NiAs-type BaO in P63/mmc, S on O's site
functional: r2SCAN with HSE06 band edges
transition level below conduction band (+2/0): 3.06 eV

hexagonal La$_2$O$_3$ in #164, La-site vacancy
functional: r2SCAN with HSE06 band edges
remark: further charges may be stable
transition level below conduction band (-1/-3): 3.93 eV

Pb$_2$Ti$_3$O$_8$ in #12, Al atom occupying a Ti lattice site, site 2a at 0 0 0
functional: r2SCAN+rVV10 with HSE06 band edges
transition level below conduction band (+1/-1): 2.57 eV

Mg$_2$ZnS$_3$ in #9, Zn on the S site, site 4a at 0.38 0.08 0.13
functional: r2SCAN with HSE06 band edges
remark: further charges may be stable
transition level below conduction band (+4/+2): 3.50 eV
transition level above valence band (+2/+1): 2.14 eV
transition level below conduction band (+2/+1): 1.95 eV
transition level above valence band (+1/0): 2.50 eV
transition level below conduction band (+1/0): 1.59 eV

B4 ZnO, Pm atom occupying a Zn lattice site
functional: DFT-HSE06
remark: further charges may be stable; 4f levels left out
transition level below conduction band (+1/0): 0.03 eV

β-AgVO3 in Cm, C on O's site, site 2a at 0.43 0 0.85
functional: DD-RSH-CAM
transition level below conduction band (+4/+3): 3.49 eV

monteponite (CdO), Li atom occupying a Cd lattice site
functional: r2SCAN with HSE06 band edges
remark: further charges may be stable
transition level below conduction band (+1/-1): 0.82 eV